Calculated properties

compound  symmetry  method  result  measured
InZnP  R-3m  DFT-r2SCAN  G 28.0 GPa; modulus of elasticity in tension 69.8 GPa; Poisson's coefficient ν 0.25; mass per unit volume 5.58 g cm⁻³; bulk modulus under hydrostatic loading 45.0 GPa; A^U 0.27  -
VWCo6  P-6m2  DFT-r2SCAN  G 142 GPa; modulus of elasticity in tension 360 GPa; Poisson's coefficient ν 0.27; mass per unit volume 11 g cm⁻³; bulk modulus under hydrostatic loading 258 GPa; A^U 0.14  -
Pd4PtIn5  P4/mmm  DFT-r2SCAN  G 31.9 GPa; modulus of elasticity in tension 88.9 GPa; Poisson's coefficient ν 0.39; mass per unit volume 11.3 g cm⁻³; bulk modulus under hydrostatic loading 139 GPa; A^U 2.7  -
Rh3ZrMg2  P-3m1  DFT-r2SCAN  G 69.0 GPa; modulus of elasticity in tension 179 GPa; Poisson's coefficient ν 0.30; mass per unit volume 7.90 g cm⁻³; bulk modulus under hydrostatic loading 148 GPa; A^U 0.03  -
MnGeTe4  P2/m  r²SCAN+rVV10  G 13.0 GPa; modulus of elasticity in tension 34.6 GPa; Poisson's coefficient ν 0.33; mass per unit volume 6.44 g cm⁻³; bulk modulus under hydrostatic loading 29.4 GPa; A^U 1.7  -
IrRh2ZrB  P4/mmm  DFT-r2SCAN  G 108 GPa; modulus of elasticity in tension 284 GPa; Poisson's coefficient ν 0.31; mass per unit volume 11.8 g cm⁻³; bulk modulus under hydrostatic loading 248 GPa; A^U 0.28  -
Cu5Pt6As  Immm  DFT-r2SCAN  G 60 GPa; modulus of elasticity in tension 163 GPa  -
Ca5Ge2Te2  Cmce  r²SCAN+rVV10  G 32.2 GPa; modulus of elasticity in tension 78.3 GPa; Poisson's coefficient ν 0.21; mass per unit volume 4.00 g cm⁻³; bulk modulus under hydrostatic loading 45.6 GPa; A^U 0.07  -
RuMoNb3  Cmcm  DFT-r2SCAN  G 98 GPa; modulus of elasticity in tension 257 GPa  -
Pd3Sr  R-3m  DFT-r2SCAN  G 36.7 GPa; modulus of elasticity in tension 98.5 GPa; Poisson's coefficient ν 0.34; mass per unit volume 8.73 g cm⁻³; bulk modulus under hydrostatic loading 104 GPa; A^U 0.18  -
C12H12BBrCdN8  P4/n  r²SCAN+rVV10  G 11.0 GPa; modulus of elasticity in tension 28.7 GPa; Poisson's coefficient ν 0.30; mass per unit volume 2.12 g cm⁻³; bulk modulus under hydrostatic loading 20.0 GPa; A^U 2.4  -
In3CoTm8  P63mc  DFT-r2SCAN  G 36.8 GPa; modulus of elasticity in tension 91.5 GPa; Poisson's coefficient ν 0.25; mass per unit volume 9.47 g cm⁻³; bulk modulus under hydrostatic loading 59.1 GPa; A^U 0.24  -
MgCaSbCl  R-3m  r²SCAN+rVV10  G 24 GPa; modulus of elasticity in tension 62 GPa  -
high-temperature clinoenstatite (MgSiO3)  C2/c  DFT-r2SCAN  G 68 GPa; modulus of elasticity in tension 172 GPa  MgSiO3 (perovskite (GdFeO3 type), Pnma): shear modulus 184.2 GPa (Hill average); MgSiO3 (phase not stated): Young's modulus 90 GPa (ceramic)
PdGeTeO6  P-31c  DFT-r2SCAN  G 73.5 GPa; modulus of elasticity in tension 190 GPa; Poisson's coefficient ν 0.29; mass per unit volume 6.50 g cm⁻³; bulk modulus under hydrostatic loading 140 GPa; A^U 0.60  -
Bi2Pt3Se2  I213  DFT-r2SCAN  G 14.4 GPa; modulus of elasticity in tension 40.6 GPa; Poisson's coefficient ν 0.41; mass per unit volume 12.1 g cm⁻³; bulk modulus under hydrostatic loading 77.5 GPa; A^U 1.2  -